Computed values

compound	space group	system	functional	formation energy [eV]
monoclinic AlVO4	P2/c, monoclinic	neutral interstitial lithium (Li_{i}), 24-atom host supercell, chemical potentials taken from the elemental phases	hybrid DFT (HSE06)	-2.20